Computed values

According to DFT (r2SCAN), Ba2TiSnO6 in Fm-3m has a Fröhlich coupling constant α for electrons of 4.03, a polaronic binding energy of a conduction electron of 320 meV, a conduction-band polaron mass of 11 mₑ, a valence-band Fröhlich constant of 3.11, a h⁺ polaron binding energy of 243 meV and a m_pol (holes) of 3.7 mₑ.
At the r2SCAN with HSE06 band edges level, a vacant Ca site (Va_Ca) in calcium indate in Fd-3m (at the chemical potential limit most favorable to the defect) shows a formation energy at the VBM for charge state +4 of 1.36 eV, a formation energy at the VBM for charge state +3 of 1.80 eV, a formation energy at the VBM for charge state +1 of 3.69 eV, a formation energy at the VBM for charge state -1 of 5.77 eV and a formation energy at the VBM for charge state -2 of 7.71 eV.
At the rVV10 level, Sn6SiS8 in F-43m (remark: doubtful) shows a hole effective mass mh* harmonically averaged over directions of 0.947 mₑ.
According to MACE-MPA-0 (machine-learned potential), CrRh4 in I4/mmm has an elastic stiffness coefficient c44 of 156.1 GPa, an isotropic Poisson ratio (VRH) of 0.275, a longitudinal wave velocity of the polycrystalline aggregate of 6.186 km/s, a transverse sound velocity vt of the polycrystalline aggregate of 3.446 km/s and a Debye temperature (elastic) of 475.8 K.